Computed values

At the optPBE-vdW level, the manganese cadmium selenide MnCdSe2 (space group No. 166) shows a volume of 23.6 Å³ per atom.

According to r2SCAN+U, Fe1 Ge1 Mo1 O6 (space group No. 102) has a mean phonon frequency (Fe) of 243 cm-1, a mean phonon frequency (Ge) of 265 cm-1, a mean phonon frequency (Mo) of 256 cm-1 and a mean phonon frequency (O) of 476 cm-1.

According to r2SCAN+rVV10, Sr2MgBiSb (space group Cmc21) (at 600 K) has a frequency below which heat is carried in 100 nm grains (50%) of 38 cm-1 and a frequency below which heat is carried in 100 nm grains (90%) of 86 cm-1.

At the r²SCAN level, the magnesium thorium selenide MgThSe3 (space group No. 63) shows a computed least direct gap of 1.56 eV and a computed band gap with spin-orbit coupling of 1.14 eV.

According to r²SCAN, the Sr-Mg-Ir compound Sr4Mg3Ir2 (space group No. 12) has a mean Bader basin volume (Sr) of 27.0 Å³, a mean Bader basin volume (Mg) of 21.6 Å³ and a mean Bader basin volume (Ir) of 49.2 Å³.

According to r²SCAN, the Zr-Pd-Al compound ZrPd4Al3 (space group No. 166) has a volume of 15.6 Å³ per atom.

According to HSE06, the magnesium lead tin selenide MgPb2SnSe4 (space group No. 12) (under an applied pressure of 3 GPa) has a computed band gap of 0.54 eV.

At the PBEsol+DMFT at 600 K with a fixed double counting level, the yttrium rhodium hydride YRh6H12 (space group No. 148) shows a magnetic ions' share of the states at the poorer edge of the gap by DMFT, taken as 0 if there is no gap or a wide band sets it of 0.00 %.

At the r²SCAN level, the La-Y-Rh compound LaY5Rh6 (space group No. 71) shows a plasma frequency of 3.89 eV, a rms Fermi velocity of 4.78 ×10⁵ m/s, a resistivity times mean free path of 17.1 ×10⁻¹⁶ Ω m², a lowest plasma frequency of 3.54 eV, a highest plasma frequency of 4.12 eV and a resistivity times mean free path along best axis of 15.3 ×10⁻¹⁶ Ω m².

At the r²SCAN level, the La-Pd-Ag-Zn compound La2Pd3AgZn4 (space group No. 115) shows a states at the Fermi level of 0.51 per eV per atom.

At the r²SCAN level, the Y-Rh-Pt-Al compound Y2RhPtAl4 (space group No. 38) shows an elastic constant (C11) of 152 GPa, an elastic constant (C12) of 95.3 GPa, an elastic constant (C13) of 54.4 GPa, an elastic constant (C22) of 189 GPa, an elastic constant (C23) of 74.2 GPa and an elastic constant (C33) of 130 GPa.

At the HSE06 level, the copper sulfide CuS2 (space group No. 58) shows a computed band gap of 0.00 eV. In the lab, CuS2 (pyrite, Pa-3) shows a band gap of 0 eV (a metal, no gap).

According to r2SCAN+rVV10, Bi3 S6 Si1 (space group No. 36) has a plasma frequency of 1.64 eV, a rms Fermi velocity of 2.34 ×10⁵ m/s, a resistivity times mean free path of 46.7 ×10⁻¹⁶ Ω m², a lowest plasma frequency of 1.48 eV, a highest plasma frequency of 1.73 eV and a resistivity times mean free path along best axis of 40.6 ×10⁻¹⁶ Ω m².

At the PET-MAD-S 1.6 (machine-learned potential) level, As1 B4 P2 Sb1 (space group No. 25) shows a lowest optical phonon at the zone centre (negative if imaginary) of 134.8 cm⁻¹.

At the r²SCAN level, the Ti-Ni-Ir-Zn compound TiNiIrZn (space group No. 119) shows an electron phonon coupling lambda of 0.22, a three lowest branches share of lambda of 43 %, a superconducting temperature of 0.00 K, a superconducting temperature anisotropic of 0.00 K, a Sommerfeld coefficient with phonon enhancement of 3.8 mJ/(K² mol of formula units) and a states of both spins at Fermi level of 0.33 per eV per atom.

According to r²SCAN, the copper indium oxide CuInO3 (space group No. 160) has an energy of formation of -1.15 eV per atom.

According to GGA-PBEsol, the titanium indium nitride Ti3InN (space group No. 221) has a volume of 14.3 Å³ per atom.

According to r²SCAN, SbP2O7 (space group Pna21) has an energy above hull of 0.0 meV/atom, a cohesive energy of 4.98 eV/atom, a density of 3.73 g/cm³ and a formation energy with spin-orbit coupling of -2.051 eV/atom.

At the LDA+SOC level, the V-Cr compound V3Cr (space group No. 123) shows a density of states within about 0.2 eV of the Fermi level of 1.451 states/eV per atom and a mean Fermi velocity of 3.633 10⁵ m/s.

At the r2SCAN+rVV10 level, the Ca-Ni-Bi compound Ca4Ni3Bi8 (space group No. 115) shows a density of states within about 0.4 eV of the Fermi level of 0.627 states/eV per atom.

At the r²SCAN level, MgPtAl2 (space group Cmcm) shows a density of 6.61 g/cm³, an energy above competing phases of -8 meV/atom, a cohesive energy of 4.41 eV/atom and a states at Fermi level of 0.32 per eV per atom.

According to HSE06 + SOC, Ag2 P2 Si1 (space group No. 122) has a undoped conductivity over relaxation time (a, 300 K) of 6.9e-06 ×10¹⁸ per Ω m s, a undoped conductivity over relaxation time (a, 600 K) of 0.0077 ×10¹⁸ per Ω m s, a undoped conductivity over relaxation time (a, 900 K) of 0.10 ×10¹⁸ per Ω m s, a undoped conductivity over relaxation time (c, 300 K) of 5.1e-06 ×10¹⁸ per Ω m s, a undoped conductivity over relaxation time (c, 600 K) of 0.0054 ×10¹⁸ per Ω m s and a undoped conductivity over relaxation time (c, 900 K) of 0.068 ×10¹⁸ per Ω m s.

According to r2SCAN+rVV10, BaSr2Sb2 (space group P-3m1) has a vibrational free energy (50 K) of 15 meV/atom, a vibrational free energy (100 K) of 7 meV/atom, a vibrational free energy (200 K) of -25 meV/atom, a vibrational free energy (298 K) of -69 meV/atom, a vibrational free energy (600 K) of -249 meV/atom and a vibrational free energy (1000 K) of -547 meV/atom.

According to r2SCAN with HSE06 band edges, a Vac_Ba center in barium copper oxide BaCu2O2 (space group No. 141) (growth conditions giving the lowest defect formation energy) (remark: further charges may be stable) has a formation energy with Fermi level in mid gap of -0.04 eV.

According to AMSET without the carriers' screening of phonons (r2SCAN's bands fitted to HSE06's, with spin-orbit coupling), Ag3 Cu1 Si2 Te6 (space group No. 1) has a mobility of holes at 300 K by AMSET of 285 cm²/(V s), a peak power factor with holes at 300 K by AMSET of 10.9 μW/(cm K²), a Seebeck coefficient with 10¹⁹ holes per cm³ at 300 K by AMSET of 223 μV/K, a peak figure of merit with holes at 300 K for an assumed lattice of 0.27, a mobility of holes at 300 K by AMSET along the second-best axis of 106 cm²/(V s) and a rate at which polar phonons scatter holes in the pure crystal at 300 K of 15.4 per ps.

At the r²SCAN level, Sr4In3Ge (space group Pmm2) shows a log moment slope with log volume of 0.34 and a hydrostatic bulk modulus of 31.8 GPa.

At the GGA-PBEsol level, ordered Ta0.25Nb0.75Ir2 (space group No. 1) shows a volume of 15.1 Å³ per atom.

At the r²SCAN level, Ca3 F1 N3 Si1 (space group No. 15) shows a shear modulus of 62.0 GPa, a Young's modulus of 153 GPa, a Poisson ratio of 0.24, a density of 3.18 g/cm³, a hydrostatic bulk modulus of 96.1 GPa and a universal anisotropy index of 0.27.

At the r²SCAN level, the Ti-Rh-Ir compound Ti2Rh3Ir3 (space group No. 47) shows a plasma frequency of 5.85 eV, a rms Fermi velocity of 5.17 ×10⁵ m/s, a resistivity times mean free path of 8.13 ×10⁻¹⁶ Ω m², a lowest plasma frequency of 5.13 eV, a highest plasma frequency of 6.38 eV and a resistivity times mean free path along best axis of 7.01 ×10⁻¹⁶ Ω m².

At the r²SCAN level, the sodium protactinium nitride NaPaN2 (space group No. 166) shows an energy of formation of -1.44 eV per atom.

At the r2SCAN + SOC level, free holes in B1 Cu1 S1 Se1 (space group No. 9) shows a Seebeck coefficient at 300 K (doping 1e+18 per cm³) of 444 μV/K, a Seebeck coefficient at 300 K (doping 1e+19 per cm³) of 254 μV/K, a Seebeck coefficient at 300 K (doping 1e+20 per cm³) of 108 μV/K and a Seebeck coefficient at 300 K (doping 1e+21 per cm³) of 52 μV/K.

According to r2SCAN+rVV10 with HSE06 band edges, a CuMnAs (001) contact to HfSe3 (101) (remark: this method failed a lab check: a barrier's change between two metals on one substrate) has an electron barrier of 0.78 eV and a hole barrier of 0.05 eV.